[r2SCAN+rVV10] AuTeO4 in Cmmm: volume-normalized absorption cross section of a small nanosphere in water (400–700 nm) = 11 μm²/μm³, volume-normalized absorption cross section of a small nanosphere in water (700–1350 nm) = 9.3 μm²/μm³
[r²SCAN] Ru5Al4Ge in #123: volume-normalized absorption cross section of a small nanosphere in water (400–700 nm) = 21 μm²/μm³, volume-normalized absorption cross section of a small nanosphere in water (700–1350 nm) = 8.0 μm²/μm³
[r²SCAN] Mg4Pt3Au in #166: volume-normalized absorption cross section of a small nanosphere in water (400–700 nm) = 21 μm²/μm³, volume-normalized absorption cross section of a small nanosphere in water (700–1350 nm) = 3.0 μm²/μm³
[r²SCAN] Ti4PdAg in #123: volume-normalized absorption cross section of a small nanosphere in water (400–700 nm) = 14 μm²/μm³, volume-normalized absorption cross section of a small nanosphere in water (700–1350 nm) = 3.8 μm²/μm³
[r²SCAN] Zr5Ge3 in #140: volume-normalized absorption cross section of a small nanosphere in water (400–700 nm) = 14 μm²/μm³, volume-normalized absorption cross section of a small nanosphere in water (700–1350 nm) = 6.5 μm²/μm³
[r²SCAN] BaAu4Ga4 in P42/nmc: volume-normalized absorption cross section of a small nanosphere in water (400–700 nm) = 16 μm²/μm³, volume-normalized absorption cross section of a small nanosphere in water (700–1350 nm) = 4.0 μm²/μm³
[r²SCAN] Sr2PdIn3 in #8: volume-normalized absorption cross section of a small nanosphere in water (400–700 nm) = 21 μm²/μm³, volume-normalized absorption cross section of a small nanosphere in water (700–1350 nm) = 5.4 μm²/μm³
[r²SCAN] Y2RhGa6 in #164: volume-normalized absorption cross section of a small nanosphere in water (400–700 nm) = 13 μm²/μm³, volume-normalized absorption cross section of a small nanosphere in water (700–1350 nm) = 4.7 μm²/μm³
[r²SCAN] V3GaC in #63: volume-normalized absorption cross section of a small nanosphere in water (400–700 nm) = 13 μm²/μm³, volume-normalized absorption cross section of a small nanosphere in water (700–1350 nm) = 4.5 μm²/μm³
[r²SCAN] Sc3Nb2WC6 in #12: volume-normalized absorption cross section of a small nanosphere in water (400–700 nm) = 15 μm²/μm³, volume-normalized absorption cross section of a small nanosphere in water (700–1350 nm) = 6.4 μm²/μm³
[r²SCAN] Mg3Hg in #194: volume-normalized absorption cross section of a small nanosphere in water (400–700 nm) = 7.6 μm²/μm³, volume-normalized absorption cross section of a small nanosphere in water (700–1350 nm) = 2.1 μm²/μm³
[r²SCAN] Ag6Zn6Bi in Immm: volume-normalized absorption cross section of a small nanosphere in water (400–700 nm) = 8.6 μm²/μm³, volume-normalized absorption cross section of a small nanosphere in water (700–1350 nm) = 2.7 μm²/μm³
[r²SCAN] Pa3N4Se in #123: volume-normalized absorption cross section of a small nanosphere in water (400–700 nm) = 3.4 μm²/μm³, volume-normalized absorption cross section of a small nanosphere in water (700–1350 nm) = 1.3 μm²/μm³
[r²SCAN] MgNi4Bi in #216: volume-normalized absorption cross section of a small nanosphere in water (400–700 nm) = 17 μm²/μm³, volume-normalized absorption cross section of a small nanosphere in water (700–1350 nm) = 3.4 μm²/μm³
[r²SCAN] Hf4C2AsP in #187: volume-normalized absorption cross section of a small nanosphere in water (400–700 nm) = 12 μm²/μm³, volume-normalized absorption cross section of a small nanosphere in water (700–1350 nm) = 8.3 μm²/μm³
[r2SCAN+rVV10] PdV2Se6 in #12: volume-normalized absorption cross section of a small nanosphere in water (400–700 nm) = 10 μm²/μm³, volume-normalized absorption cross section of a small nanosphere in water (700–1350 nm) = 3.7 μm²/μm³